Calculated properties

| compound | space group | method | unit-cell volume [Å³] | number of formula units Z |
|---|---|---|---|---|
| CuPdAs | P4/nmm | PBEsol | 87.43 | 2 |